1. NiCoFeO4 (Imma): r2SCAN+U conventional cell volume 286.4 Å³, number of atoms in the cell 28